{"formula": "SeS", "sg": "P3221", "xc": "vdW-DF-cx", "D_calc [g/cc]": 3.98, "E_hull (compound itself excluded from the hull) [meV/atom]": 50, "experimental value": "SeS (phase not stated): density = 3.2 g/cm³"}
{"formula": "InGa₃N₃Sb", "sg": "P3m1", "xc": "DFT (LDA)", "volume [A^3/atom]": 16}
{"formula": "Mg₃Pb₅S₈", "sg": "Amm2", "case": "Ga_Mg defect (site 1 of 2), 1 out of 6", "xc": "DFT (LDA)", "theoretical largest energy gap near the Fermi level [eV]": 0.533, "theoretical energy of the lowest unoccupied state relative to the highest occupied state [eV]": 0.000}
{"formula": "ordered Ba₂AuAs₀.₅P₀.₅", "sg": "P2/m", "xc": "r2SCAN+rVV10", "electron effective mass m_n* (density of states) [m_0]": 0.45, "effective density of states in the conduction band at 300 K [per cm³]": 7.7e+18, "splitting between the lowest and second-lowest conduction bands [eV]": 0.04, "hole eff. mass [m_0]": 4.6, "hole density-of-states effective mass [m_0]": 8.5, "effective valence band density of states (300 K) [per cm³]": 6.2e+20}
{"formula": "BiCu2O4", "sg": "Fddd", "xc": "DFT (r2SCAN)", "saturation magnetisation μ_0M_s [T]": 0.13}
{"formula": "FeCoPt₃", "sg": "P2₁/m", "xc": "r2SCAN + spin-orbit coupling", "Co orbital magnetic moment (spin quantization axis along b) [μB]": 0.050}
{"formula": "NbRuIrCo", "sg": "Pmmm", "xc": "DFT-PBEsol", "D(E) averaged from about 0.2 eV below to about 0.2 eV above E_F [states/eV per atom]": 0.852, "average Fermi velocity [10⁵ m/s]": 4.094}
{"formula": "V₂MnCo", "sg": "P4/mmm", "xc": "DFT (r2SCAN)", "remark": "metallic, and in good metals electrons carry most of the heat", "bulk/shear modulus ratio": 1.73, "compressional wave velocity [km s⁻¹]": 6.64, "S-wave velocity V_S [km s⁻¹]": 3.79, "average sound velocity [km s⁻¹]": 4.21, "θ_Debye [K]": 549, "κ_min [W/(m·K)]": 1.5}